First-principles data

With DFT (PBE), we obtain for Cu<sub>7</sub>S<sub>8</sub> [No. 166] a total magnetization of 0.00 μB per formula unit.

Calculations on A15 triniobium aluminide [No. 223] with HSE06 hybrid DFT yield a net moment m per formula unit of 0.00 μ_B.